First-principles data

| Crystal | Space group | System | Functional | Remark | Result |
|---|---|---|---|---|---|
| AmI2 | P21/c | (001) surface, 11.4 Å film | HISS | - | surface ionization energy 5.1 eV |
| InGa₇As₈(100) surface | F4̄3m | top layer a half-occupied layer of Ga, then 4 As, from the bulk band edges | r2SCAN | - | surface ionization energy 4.8 eV |
| Ca₂CoSbO₆(001) surface | P2₁/c | top layer Ca₂O₂, then 2 O, from the bulk band edges | r²SCAN+U | - | surface ionization energy 4.3 eV |
| InGeS3 | P-31m | (0001) surface, ending in 3 S over Ge, from the bulk band edges | HSE06 | - | surface ionization energy 6.6 eV |
| MgB₂C₂(001) surface | Cmce | top layer a half-occupied layer of Mg, then BC₃, B₆C₂ and BC₃, from the bulk band edges | r2SCAN | - | surface ionization energy 3.8 eV |
| SrSc₂O₄(001) surface | Cmcm | top layer O, then Sc, from the bulk band edges | HSE06 | - | surface ionization energy 6.7 eV |
| K₂ZnGe₂O₆(110) surface | C222₁ | - | r2SCAN | - | surface ionization energy 5.3 eV |
| LiInI4O12 | - | Sn substituting for I (site 2 of 2) in a sheet, 1 in 8 | HISS | doubtful | ionization energy 8.4 eV |
| SrRuTaO6 | P312 | (10-11) surface, ending in O over O and Ru, from the bulk band edges | r2SCAN | - | surface ionization energy 6.7 eV |
| tetragonal TlInSe₂(110) surface | I4/mcm | - | r²SCAN+rVV10 | - | surface ionization energy 4.6 eV |
| SiNF(010) surface | Pmn2₁ | top layer F, then Si, from the bulk band edges | HSE06 | - | surface ionization energy 9.2 eV |
| InAl₃PAs₃(112̄0) surface | P3m1 | 8.1 Å thick layer | HSE06 | - | surface ionization energy 5.8 eV |
| SrSeO₃(101̄) surface | P2₁/m | top layer Se, then 2 O, from the bulk band edges | HSE06 | - | surface ionization energy 6.8 eV |
| Y₂AgCuO₄(101̄1) surface | P6̄m2 | top layer a half-occupied layer of Y, then O, from the bulk band edges | r2SCAN | - | surface ionization energy 3.2 eV |
| meyerhofferite (CaB₃O₃(OH)₅·H₂O) | - | (010) slab, top layer H, then O₂H, from the bulk band edges | r²SCAN+rVV10 | - | surface ionization energy 7.3 eV |
| B3PAsSb | Cm | (010) surface, 3.4 Å film | PBEsol+D3(BJ) | - | surface ionization energy 5.2 eV |
| Ga(SO₄)F(011) surface | P1̄ | top layer O, then S, from the bulk band edges | r2SCAN | - | surface ionization energy 10.4 eV |
| RuGa₃(100) surface | P4₂/mnm | top layer a half-occupied layer of Ga, then RuGa₂, from the bulk band edges | r2SCAN | - | surface ionization energy 4.8 eV |
| RbTaN₂(001) surface | P4/nmm | - | r²SCAN+rVV10 | - | surface ionization energy 2.5 eV |
| BaVN₂(021) surface | Cmce | top layer VN₂, then BaV, from the bulk band edges | HSE06 | - | surface ionization energy 3.1 eV |
| ThVO4 | Cmc21 | (010) surface | r2SCAN | - | surface ionization energy 5.4 eV |
| BeRh₂O₄(101) surface | Pnma | - | r²SCAN+U | - | surface ionization energy 4.9 eV |
| CdBr₂ | - | 2D sheet | SG4 | - | ionization energy 7.1 eV |
| MgCdZn₂Te₄(001) surface | I4̄2m | top layer a half-occupied layer of Zn, then 2 Te, from the bulk band edges | r²SCAN+rVV10 | - | surface ionization energy 5.5 eV |